Calculated properties

Within WC, CuSiF6 (P-1) is found to have a total spin moment of 1.00 μB per formula unit.
Within r2SCAN, LaAuAs2 (Pnma) is found to have a total spin moment of 0.00 μB per formula unit.